Within DFT (r2SCAN), Zr(C2O4)(OH)2 [C2/c] (at 300 K) is found to have a median group velocity of heat-carrying phonons along the direction of lowest thermal conductivity of 1.8 km s⁻¹. Within DFT (r2SCAN), YSc$_3$S$_6$ [P2$_1$/m, #11] (300 K) is found to have a median group velocity of heat-carrying phonons along the direction of lowest thermal conductivity of 1.7 km s⁻¹ and a median relaxation time of heat-carrying phonons along the lowest-κ direction of 5.4 ps. NiInGaF$_6$ [P312, #149] (300 K) was studied in r²SCAN+U, where its median v$_g$ of heat-carrying phonons along the κ$_{max}$ direction equals 1.5 km s⁻¹ and its median lifetime of heat-carrying phonons along the direction of highest thermal conductivity equals 1.4 ps. Within DFT (r2SCAN), Cu$_2$SO$_4$ [C2/c, #15] (300 K) is found to have a median v$_g$ of heat-carrying phonons along the κ$_{max}$ direction of 1.7 km s⁻¹. MgZrN2 [Pnma] (at 300 K) was studied in DFT (r2SCAN), where its median group velocity of heat-carrying phonons along the direction of lowest thermal conductivity equals 3.1 km s⁻¹ and its median relaxation time of heat-carrying phonons along the lowest-κ direction equals 38 ps. Ga$_2$AlAsTe$_3$ [Cm, #8] (300 K) was studied in r²SCAN+rVV10, where its median group velocity of heat-carrying phonons along the direction of lowest thermal conductivity equals 1.1 km s⁻¹ and its median relaxation time of heat-carrying phonons along the lowest-κ direction equals 32 ps. La$_2$AgP$_2$O [C2/m, #12] (300 K) was studied in DFT (r2SCAN), where its median v$_g$ of heat-carrying phonons along the κ$_{max}$ direction equals 1.8 km s⁻¹ and its median lifetime of heat-carrying phonons along the direction of highest thermal conductivity equals 9.5 ps. SiSeS [P21/c] (at 600 K) was studied in r²SCAN+rVV10, where its median v$_g$ of heat-carrying phonons along the κ$_{max}$ direction equals 1.8 km s⁻¹ and its median lifetime of heat-carrying phonons along the direction of highest thermal conductivity equals 4.9 ps. Within DFT (r2SCAN), K$_2$Zr(BO$_3$)$_2$ [R$\bar{3}$m, #166] (300 K) is found to have a median group velocity of heat-carrying phonons along the direction of lowest thermal conductivity of 2.2 km s⁻¹ and a median relaxation time of heat-carrying phonons along the lowest-κ direction of 5.4 ps. Within r²SCAN+rVV10, Na2TeBr6 [R-3] (at 300 K) is found to have a median group velocity of heat-carrying phonons along the direction of lowest thermal conductivity of 0.83 km s⁻¹ and a median relaxation time of heat-carrying phonons along the lowest-κ direction of 9.5 ps. InGeAsS [P3m1] (at 600 K) was studied in r²SCAN+rVV10, where its median v$_g$ of heat-carrying phonons along the κ$_{max}$ direction equals 1.8 km s⁻¹ and its median lifetime of heat-carrying phonons along the direction of highest thermal conductivity equals 13 ps. BaPdO2 [Cmcm] (at 300 K) was studied in DFT (r2SCAN), where its median group velocity of heat-carrying phonons along the direction of lowest thermal conductivity equals 1.3 km s⁻¹ and its median relaxation time of heat-carrying phonons along the lowest-κ direction equals 14 ps. Within DFT (r2SCAN), KFeS$_2$ [C2/c, #15] (300 K) is found to have a median v$_g$ of heat-carrying phonons along the κ$_{max}$ direction of 2.4 km s⁻¹ and a median lifetime of heat-carrying phonons along the direction of highest thermal conductivity of 1.5 ps. Within DFT (r2SCAN), EuBi$_2$O$_4$Cl [P4/mmm, #123] (600 K) is found to have a median group velocity of heat-carrying phonons along the direction of lowest thermal conductivity of 1.1 km s⁻¹ and a median relaxation time of heat-carrying phonons along the lowest-κ direction of 12 ps. Within DFT (r2SCAN), Ca$_2$Pt$_3$O$_8$ [C2/m, #12] (300 K) is found to have a median group velocity of heat-carrying phonons along the direction of lowest thermal conductivity of 1.7 km s⁻¹ and a median relaxation time of heat-carrying phonons along the lowest-κ direction of 42 ps. Within r²SCAN+U, MnPtSbO6 [C2/c] (at 300 K) is found to have a median group velocity of heat-carrying phonons along the direction of lowest thermal conductivity of 1.6 km s⁻¹ and a median relaxation time of heat-carrying phonons along the lowest-κ direction of 15 ps.